First-principles data

Er2Zr2O7 (C2/m) / GGA-PBEsol / mass density: 5.951 g cm⁻³ / average nearest-neighbor distance: 2.021 Å / a: 6.897 Å / length of lattice vector b: 9.339 Å / c lattice constant: 5.525 Å / cell angle beta (conventional cell): 99.53 deg [measured: Er2Zr2O7 (fluorite, Fm-3m): density = 7.471 g/cm³ (ceramic, theoretical density)]
alpha-SeO$_{2}$, holes / r2SCAN with spin–orbit coupling / Seebeck coefficient at 900 K and a carrier concentration of 1e+18 cm⁻³: 771 μV K⁻¹ / Seebeck coefficient at 900 K and a carrier concentration of 1e+19 cm⁻³: 573 μV K⁻¹ / Seebeck coefficient at 900 K and a carrier concentration of 1e+20 cm⁻³: 376 μV K⁻¹ / Seebeck coefficient at 900 K and a carrier concentration of 1e+21 cm⁻³: 187 μV K⁻¹
InSbSTe$_{2}$ (#6), 2D sheet, 1 layer / rVV10 / electron effective mass: 0.25 m_e
KMnS2 (C2/c) / r²SCAN / hull distance: 41 meV per atom / crystal binding energy relative to isolated atoms: 3.63 eV/atom / mass density: 2.44 g cm⁻³
ScInSb$_{2}$Te$_{6}$ (#44) / SevenNet-l3i5 (machine-learned potential) / lowest optical phonon frequency at Γ (imaginary shown as negative): -50.92 cm-1
CaB$_{8}$O$_{11}$(OH)$_{4}$ (#4) / r²SCAN / mean Bader charge on calcium atoms: 1.72 e / mean Bader charge on hydrogen atoms: 0.65 e / mean Bader charge on boron atoms: 2.44 e / mean Bader charge on oxygen atoms: -1.59 e
C$_{14}$H$_{12}$O$_{8}$Zn$_{2}$ (#88) / r2SCAN with spin–orbit coupling / spin-orbit-induced spin splitting in the valence band: 0.00 meV / linear-in-k valence-band spin-splitting parameter: 0.00 eV Å / CB spin splitting: 0.00 meV / conduction-band spin-splitting constant α: 0.00 eV Å
Co$_{2}$Ga$_{3}$ (#164) / r²SCAN / site-resolved magnetic moment (Co): 0.71 Bohr magnetons
I4/mmm La$_{2}$BiO$_{2}$(101) on Fd-3m Si(100) / r2SCAN+rVV10 / closest atomic contact across the interface: 1.71 Å / interface dipole potential: -3.00 eV
C$_{6}$H$_{5}$N$_{3}$ (#11) / r2SCAN+rVV10 / C$_{46}$: -3.7 GPa
TlHfO(AsO$_{4}$) (#33) / r²SCAN / E$_{form}$: -2.2 eV/atom
AgTe$_{2}$ (#15) / OFR2 (remark: doubtful: it includes the strain energy of another functional's geometry) / E$_{form}$: 0.0 eV/atom
C10H18F6N4Si (P21/c) / r2SCAN+rVV10 / electron effective mass: 7.80 m_e
R-3c PrAlO$_{3}$(10-11) on R-3c Al$_{2}$O$_{3}$(01-12), lattice match 2 / r2SCAN+rVV10 / work per unit area to separate the interface into two free surfaces: 1.85 J m⁻² / closest atomic contact across the interface: 1.83 Å / interface dipole potential: -2.07 eV
Cd$_{3}$PAt$_{3}$ (#6) / r2SCAN+rVV10 / mean atoms-in-molecules (AIM) basin volume for Cd: 24.3 Å^3 / mean atoms-in-molecules (AIM) basin volume for P: 30.5 Å^3 / mean atoms-in-molecules (AIM) basin volume for At: 51.7 Å^3
PbSn$_{3}$Te$_{4}$ (#65), neutral Te monovacancy (V$_\text{Te}$), site 4i at 0 0.25 0, Te-rich / r2SCAN+rVV10 / energy of formation: 2.1 eV